DFT results

According to HSE06, Se4SnZr (No. 36) has a theoretical least direct gap of 1.07 eV, a theoretical band gap with spin-orbit coupling of 1.01 eV and a theoretical least direct gap with spin-orbit coupling of 1.05 eV.

According to HSE06, AgCuZnGeTe4 (I-4) has a theoretical least direct gap of 1.01 eV, a density of 5.85 g/cm³ and an energy above competing phases of -3 meV/atom.